ZnMnOS (P3m1, no. 156); PBE; unit-cell volume (Z = 1) 67.16 Å³
Ba2RbPCl2 (P-6m2, no. 187); PBE; unit-cell volume (6 atoms) 219.6 Å³
CdCaNH (P6_3mc, no. 186); r2SCAN; unit-cell volume 119.8 Å³; number of atoms in the cell 8; volume per atom 14.98 Å³
Ho2Ba3P4S16 (Pbcn, no. 60); optB86b-vdW; unit-cell volume (Z = 4) 2438 Å³
AlB3N4 (Pmm2); GFN1-xTB (tight binding) (remark: doubtful: it relaxed to a cell whose proportions differ from the given one's by over 8%); unit-cell volume 92.16 Å³; number of atoms in the cell 8
tin dioxide (P4_2/nmc, no. 137); SevenNet-l3i5+D3(BJ) (machine-learned potential); unit-cell volume 69.86 Å³; number of formula units Z 2
Bi3Y2La (Immm, no. 71); r²SCAN+rVV10; unit-cell volume 394.9 Å³; number of atoms in the cell 12; volume per atom 32.91 Å³
U3ThCs3Se8 (R-3m, no. 166); r²SCAN+rVV10; unit-cell volume (hexagonal axes) 1618 Å³; number of formula units Z 3
SrAg4As2 (R-3m, no. 166); LDA; unit-cell volume (hexagonal axes, Z = 3) 406.7 Å³
Sc2Ba3O6 (I4/mmm, no. 139); PBEsol; unit-cell volume 359.4 Å³; number of atoms in the cell 22
PdNi (P4mm, no. 99); PBEsol; unit-cell volume 75.44 Å³; number of formula units Z 3
C5H4Cl2OS2 (C2/c); r²SCAN+D3(BJ); unit-cell volume 793.7 Å³; number of formula units Z 4
AlIn4P2As3 (I-4m2, no. 119); PBEsol; unit-cell volume 518.0 Å³; number of formula units Z 2
Al4InPAs4 (Cm, no. 8); HSE06; unit-cell volume 468.0 Å³; number of atoms in the cell 20; volume per atom 23.40 Å³
GeTaN3 (Cc, no. 9); r2SCAN; unit-cell volume (20 atoms) 325.0 Å³
AlGa3P2N2 (Amm2, no. 38); PBEsol; unit-cell volume 243.8 Å³; number of atoms in the cell 16
double perovskite AgTlCs2Br6; r2SCAN; unit-cell volume 1388 Å³; number of atoms in the cell 40; volume per atom 34.70 Å³
rock-salt indium arsenide; r²SCAN+SOC; unit-cell volume (8 atoms) 183.5 Å³
Si4Se5SO2 (C2, no. 5); PBEsol; unit-cell volume (Z = 2) 540.4 Å³
Rh2LaSbAs (P4/nmm, no. 129); PET-OMat-S (machine-learned potential); unit-cell volume (Z = 2) 205.3 Å³
SnSi5C6 (C222, no. 21); PET-OMAD-S (machine-learned potential); unit-cell volume 267.4 Å³; number of atoms in the cell 24; volume per atom 11.14 Å³
PtRbCsF6 (P-31c, no. 163); r2SCAN; unit-cell volume (18 atoms) 385.2 Å³
calcium nickel nitride (P4_2/mmc, no. 131); r²SCAN-L; unit-cell volume (Z = 2) 88.04 Å³
B3O4Cl (Fdd2, no. 43); PBE; unit-cell volume 975.4 Å³; number of atoms in the cell 64